Calculated properties

[SevenNet-0 (machine-learned potential)] ordered Mg0.5Zn0.25Cd0.25S (No. 8): volume of the conventional unit cell = 369.4 Å³, number of atoms in the cell = 16
[HSE12] AuZn (Pmma) (remark: doubtful): volume of the conventional unit cell (Z = 2) = 63.28 Å³
[DFT-LDA] LaHgAsO (No. 129): volume of the conventional unit cell = 156.9 Å³, number of formula units Z = 2
[optB88-vdW] bcc silver: volume of the conventional unit cell = 35.90 Å³, number of atoms in the cell = 2
[GAM] V2Pt6B (No. 225): volume of the conventional unit cell (Z = 4) = 531.3 Å³
[SevenNet-l3i5 (machine-learned potential)] Nb4MoN5 (No. 166): volume of the conventional unit cell (hexagonal axes) = 327.0 Å³, number of atoms in the cell = 30
[PBE+D3(BJ)] rock-salt sodium chloride: volume of the conventional unit cell = 176.5 Å³, number of formula units Z = 4
[HSE06 hybrid DFT] Ta2AgCu5 (No. 123): volume of the conventional unit cell (Z = 1) = 110.7 Å³, volume per atom = 13.83 Å³
[r2SCAN+rVV10] C3H12N12O2 (No. 2): volume of the conventional unit cell = 497.6 Å³, number of formula units Z = 2, volume per atom = 8.580 Å³
[GGA-PBEsol] Cd2SnSSe2 (P-3m1): volume of the conventional unit cell (6 atoms) = 136.4 Å³, volume per atom = 22.74 Å³
[SG4] VPdSi2 (P4/mmm): volume of the conventional unit cell (Z = 1) = 52.28 Å³, volume per atom = 13.07 Å³
[r2SCAN meta-GGA] LaPtNbO6 (No. 216): volume of the conventional unit cell = 480.2 Å³, number of atoms in the cell = 36
[HSE06+D3] mercury selenide (No. 62): volume of the conventional unit cell (8 atoms) = 230.1 Å³
[PBEsol+D3] AgZnSO4F (C2/c): volume of the conventional unit cell (32 atoms) = 374.7 Å³
[r2SCAN+rVV10] ThSnOS2 (No. 63): volume of the conventional unit cell = 403.0 Å³, number of formula units Z = 4
[GGA-PBE] B2 TiCo: volume of the conventional unit cell = 26.58 Å³, number of atoms in the cell = 2, volume per atom = 13.29 Å³
[GGA-PBEsol] Sc2GaAl2P5 (No. 44): volume of the conventional unit cell (20 atoms) = 443.4 Å³
[rev-vdW-DF2] Zr4NiPd3Bi4 (No. 42): volume of the conventional unit cell = 1135 Å³, number of atoms in the cell = 48
[optB86b-vdW] ScAl2B6 (No. 191): volume of the conventional unit cell (Z = 1) = 80.81 Å³, volume per atom = 8.979 Å³
[r2SCAN meta-GGA] Mn3Rh4Pd2In2Sn (No. 59): volume of the conventional unit cell = 374.2 Å³, number of atoms in the cell = 24
[r2SCAN meta-GGA] AgZn5C3 (P-3): volume of the conventional unit cell (Z = 8) = 944.6 Å³
[r2SCAN meta-GGA] Pr2Ni2Cd (No. 127): volume of the conventional unit cell (Z = 2) = 218.3 Å³
[SCAN] SrPt5 (P6/mmm): volume of the conventional unit cell = 108.2 Å³, number of formula units Z = 1, volume per atom = 18.03 Å³
[HSE12s] Li5Sc3 (Cmmm): volume of the conventional unit cell (Z = 2) = 346.1 Å³